At the evGW0@PBEsol level, GeSi5C6 (space group P3m1) shows a calculated Eg^dir of 4.098 eV.
At the r2SCAN meta-GGA level, NiPd5Ti6 (space group C2/m) shows a volumetric mass density of 8.06 g cm⁻³.
At the r2SCAN meta-GGA level, CeThIr2P2 (space group P-3m1) shows an orbital-resolved DOS at EF for Ce 5d (eV⁻¹ per Ce atom) of 0.37, an orbital-resolved DOS at EF for Ce 4f (eV⁻¹ per Ce atom) of 1.86, an orbital-resolved DOS at EF for Th 6d (eV⁻¹ per Th atom) of 0.43, an orbital-resolved DOS at EF for Th 5f (eV⁻¹ per Th atom) of 0.16, an orbital-resolved DOS at EF for Ir 5d (eV⁻¹ per Ir atom) of 0.20 and an orbital-resolved DOS at EF for P 3p (eV⁻¹ per P atom) of 0.13.
At the r2SCAN+rVV10 level, amorphous gallium-germanium-silicon-tellurium (8 at.% Ga, 29 at.% Ge, 21 at.% Si and 42 at.% Te) (remark: a learned potential made the glass) shows a gravimetric density of 4.827 g cm⁻³, a Young's modulus of elasticity of 36.7 GPa, an average CN of 3.24, an average distance between bonded atoms of 2.567 angstrom and a formation energy relative to the pure elements of 0.0414 eV atom⁻¹.
According to r2SCAN meta-GGA, NaSnBrF2 (space group P21/m) has an energy spacing of the two uppermost valence bands of 0.49 eV.
At the r2SCAN meta-GGA level, Mg7O8Zn (space group Fm-3m) (temperature: 300) shows a lattice contribution to the c-axis thermal conductivity at room temperature from Boltzmann transport theory at the r2SCAN level of 21.31 W/m·K.
At the r2SCAN+rVV10 level, AlSe (space group C2/m) (remark: without LO-TO splitting) shows a highest-frequency Γ mode without LO–TO splitting of 474 cm-1.
At the r2SCAN+rVV10 level, K3PS4 (space group Pnma) (at 300 K) shows a frequency ω at which the normalized cumulative κL reaches 50% of 34 cm-1 and a frequency ω at which the normalized cumulative κL reaches 90% of 102 cm-1.